DFT results

- LiCuInF6 (space group P42nm): r2SCAN+U energy above hull 20 meV/atom, density 4.70 g/cm³
- monoclinic Ac2SbH3 (space group C2/m): r2SCAN energy above hull 21 meV/atom, cohesive energy 3.70 eV/atom, density 7.55 g/cm³, formation energy with spin-orbit coupling -0.934 eV/atom
- orthorhombic PbZnP14 (space group Pnma): r2SCAN energy above hull 0.0 meV/atom, cohesive energy 3.34 eV/atom, density 3.42 g/cm³, formation energy with spin-orbit coupling -0.100 eV/atom
- monoclinic HoDyK2O4 (space group P2/m): r2SCAN (remark: 4f levels left out) energy above hull 0.0 meV/atom, density 6.14 g/cm³
- monoclinic TmPm2Na3Se6 (space group C2/m): r2SCAN+rVV10 (remark: 4f levels left out) energy above hull 4 meV/atom, density 5.38 g/cm³
- orthorhombic MgTl2RbF5 (space group Immm): r2SCAN energy above hull 29 meV/atom, cohesive energy 4.00 eV/atom, density 6.32 g/cm³, formation energy with spin-orbit coupling -2.734 eV/atom
- orthorhombic CuFr2I5 (space group Fmmm): r2SCAN+rVV10 energy above hull 54 meV/atom, density 5.12 g/cm³, formation energy with spin-orbit coupling -0.891 eV/atom
- monoclinic Cd5B3O9Cl (space group Cm): r2SCAN energy above hull 4 meV/atom, cohesive energy 4.69 eV/atom, density 5.66 g/cm³
- monoclinic ScTl2LiBr6 (space group P2_1/c): r2SCAN+rVV10 energy above hull 2 meV/atom, cohesive energy 3.47 eV/atom, density 5.42 g/cm³, formation energy with spin-orbit coupling -1.485 eV/atom
- monoclinic C16H16O5 (space group C2): r2SCAN+rVV10 energy above hull 221 meV/atom, cohesive energy 4.99 eV/atom, density 1.54 g/cm³
- monoclinic Sn2PdNiZr2 (space group Pm): r2SCAN energy above hull 11 meV/atom, cohesive energy 5.24 eV/atom, density 7.99 g/cm³, formation energy with spin-orbit coupling -0.797 eV/atom
- monoclinic TiCsP2O7 (space group P2_1/c): r2SCAN+U energy above hull 0.0 meV/atom, density 3.63 g/cm³
- monoclinic PdLa2CaO6 (space group P2_1/c): r2SCAN energy above hull 0.0 meV/atom, cohesive energy 5.83 eV/atom, density 6.32 g/cm³
- monoclinic NpY2Rb3Te6 (space group C2/m): r2SCAN+rVV10 energy above hull 2 meV/atom, cohesive energy 4.18 eV/atom, density 5.31 g/cm³, formation energy with spin-orbit coupling -1.556 eV/atom
- triclinic C24H32Cl2N8O2Pt (space group P-1): r2SCAN+rVV10 energy above hull 264 meV/atom, cohesive energy 4.62 eV/atom, density 1.81 g/cm³, formation energy with spin-orbit coupling -0.088 eV/atom
- tetragonal Cu3HoPb2Sr2O8 (space group P4/mmm): r2SCAN+U (remark: 4f levels left out) energy above hull 16 meV/atom, density 7.81 g/cm³, net moment without 4f moments 0.00 μB per formula unit, formation energy with spin-orbit coupling -1.974 eV/atom
- monoclinic MoCrCsF6 (space group C2/c): r2SCAN+U energy above hull 96 meV/atom, density 3.68 g/cm³
- triclinic C8H22MnSi2 (space group P-1): r2SCAN+rVV10 energy above hull 85 meV/atom, cohesive energy 4.00 eV/atom, density 1.33 g/cm³
- orthorhombic CuCe2CsSeS3 (space group Cmcm): r2SCAN+rVV10 energy above hull 0.0 meV/atom, cohesive energy 5.08 eV/atom, density 5.01 g/cm³
- Tl2AgInBr6 (space group P21/c): r2SCAN+rVV10 energy above hull 3 meV/atom, cohesive energy 2.82 eV/atom, density 6.11 g/cm³, formation energy with spin-orbit coupling -0.843 eV/atom
- monoclinic Sr3N2 (space group C2/m): r2SCAN energy above hull 56 meV/atom, cohesive energy 3.62 eV/atom, density 4.54 g/cm³
- Zn3BeTe4 (space group I-42m): r2SCAN+rVV10 energy above hull 6 meV/atom, cohesive energy 2.88 eV/atom, density 5.59 g/cm³, formation energy with spin-orbit coupling -0.500 eV/atom
- triclinic PdLiH2F8 (space group P-1): r2SCAN+rVV10 energy above hull 27 meV/atom, cohesive energy 3.19 eV/atom, density 3.48 g/cm³
- triclinic BiNaGe2Cl8 (space group P-1): r2SCAN+rVV10 energy above hull 35 meV/atom, cohesive energy 3.07 eV/atom, density 3.35 g/cm³, formation energy with spin-orbit coupling -1.178 eV/atom
- monoclinic PaRbBr5 (space group C2/c): r2SCAN+rVV10 energy above hull 59 meV/atom, cohesive energy 3.92 eV/atom, density 4.66 g/cm³, formation energy with spin-orbit coupling -1.759 eV/atom
- rhombohedral BiNaTe2 (space group R-3m): r2SCAN+rVV10 energy above hull 0.0 meV/atom, cohesive energy 2.82 eV/atom, density 6.27 g/cm³, formation energy with spin-orbit coupling -0.580 eV/atom
- triclinic CuCo2As2O8 (space group P-1): r2SCAN+U energy above hull 0.0 meV/atom, density 4.87 g/cm³
- Rb2Zn2TeO6 (space group C2/m): r2SCAN energy above hull 25 meV/atom, cohesive energy 3.70 eV/atom, density 5.34 g/cm³, formation energy with spin-orbit coupling -1.530 eV/atom
- Rb3Mn2I2Br5 (space group I4/mmm): r2SCAN+U+rVV10 energy above hull 0.0 meV/atom, density 4.17 g/cm³, formation energy with spin-orbit coupling -1.547 eV/atom
- orthorhombic Ag2ZrCs2Po4 (space group C222): r2SCAN+rVV10 energy above hull 0.0 meV/atom, cohesive energy 3.35 eV/atom, density 6.80 g/cm³, formation energy with spin-orbit coupling -0.647 eV/atom
- trigonal MoScLaO6 (space group P312): r2SCAN energy above hull 66 meV/atom, cohesive energy 6.50 eV/atom, density 5.02 g/cm³
- KMn5(SeO3)6 (space group C2/c): r2SCAN+U energy above hull 0.0 meV/atom, density 4.08 g/cm³